Simulation summary

Calculations on Ga2VMoO6 in C2/c with r²SCAN+U yield a distance to the next valence band of its spin of 0.00 eV.
Calculations on CoO2 in C2/m with r²SCAN+U yield a distance to the next valence band of its spin of 0.08 eV.